Computed values

La6Sb3AsS2 in No. 12 was studied in r2SCAN+rVV10, where its principal EFG component Vzz at the As site equals 1.19 ×10²¹ V/m², its ηQ(As) equals 0.88, its absolute value of the nuclear quadrupole coupling constant of arsenic equals 8.96 MHz, its position of the highest-frequency peak in the arsenic NQR spectrum equals 5.03 MHz, its principal EFG component Vzz at the S site equals -1.06 ×10²¹ V/m² and its ηQ(S) equals 0.38.
Within DFT (r2SCAN), ordered TiGe0.25Si1.75 in No. 24 is found to have an rms displacement u_rms of Si along [100] at T = 298 K of 0.078 Å, an rms displacement u_rms of Si along [010] at T = 298 K of 0.065 Å and a u_rms of Si along c at 298 K of 0.071 Å.
Within r2SCAN+rVV10, CsRbAuSb in No. 11 is found to have an rms displacement u_rms of Cs along [100] at T = 298 K of 0.187 Å, an rms displacement u_rms of Cs along [010] at T = 298 K of 0.213 Å, a u_rms of Cs along c at 298 K of 0.180 Å, an rms displacement u_rms of Rb along [100] at T = 298 K of 0.180 Å, an rms displacement u_rms of Rb along [010] at T = 298 K of 0.175 Å and a u_rms of Rb along c at 298 K of 0.188 Å.
Within SCAN, Y3CuIn2Al3 in No. 189 is found to have a formation energy per atom of -0.62 eV/atom.
Within DFT (r2SCAN), BaSi4O9 in No. 150 (temperature: 600 K) is found to have a third- to second-order force ratio F3/F2 in percent at classical thermal displacements of 17, a percentage share of four-phonon interactions in the scattering of heat-conducting phonons of 9 and a Wigner coherence term as a percentage of total κL of 27.
Ag6MoF12 in No. 148 was studied in hybrid DFT (HSE06), where its calculated bandgap Eg for a single spin orientation equals 2.21 eV.
Within hybrid DFT (HSE06), Li on Mg's site in Y2MgSe4 in Fd-3m (remark: further charges may be stable) is found to have a transition level ε(0/-) measured from the VBM of 0.09 eV and a transition level ε(0/-) measured down from the CBM of 2.07 eV.
La6Si2ON in No. 225 was studied in DFT (r2SCAN), where its per-atom electron population of the occupied O(2p) states equals 4.6, its O 2p-band center vs. EF (occupied states) equals -5.62 eV, its per-atom electron population of the occupied N(2p) states equals 3.8 and its N 2p-band center vs. EF (occupied states) equals -3.43 eV.
Within r2SCAN+rVV10, Tl4Sc3USe8 in No. 166 is found to have a valence-band separation Ev1 − Ev2 within the VBM spin channel of 0.00 eV.
C16H24CoKO10 in R3 was studied in r2SCAN+rVV10, where its mean atoms-in-molecules (AIM) basin volume for K equals 20.9 Å³, its mean atoms-in-molecules (AIM) basin volume for Co equals 13.8 Å³, its mean atoms-in-molecules (AIM) basin volume for H equals 6.5 Å³, its mean atoms-in-molecules (AIM) basin volume for C equals 8.8 Å³ and its mean atoms-in-molecules (AIM) basin volume for O equals 16.0 Å³.
Ta2V3Si in No. 194 was studied in DFT-PBEsol, where its ρ_calc equals 10.53 g/cm³, its energy relative to competing phases equals 23 meV/atom and its DOS at the Fermi level equals 0.88 per eV per atom.
Within r2SCAN+rVV10, P-3m1 MgCl2(0001) on P-4m2 HgCdTe2(100) [zincblende (110)] is found to have an interfacial work of separation of 0.14 J/m², a shortest film–substrate distance of 3.75 Å and an interfacial dipole shift of -0.03 eV.